Calculated properties

## Ti<sub>2</sub>PdAl<sub>3</sub> (space group No. 166)
PBEsol+SOC results
remark: another spin order may be lower
magnetic moment per formula unit: 1.57 μB